First-principles data

With HSE06 hybrid DFT, we obtain for V4O5 (I4/m) a unit cell volume of 179.6 Å³ and a number of atoms in the cell of 18. With r2SCAN meta-GGA, we obtain for AgTlInAlF6 (F-43m) a unit cell volume of 610.8 Å³ and a number of formula units Z of 4.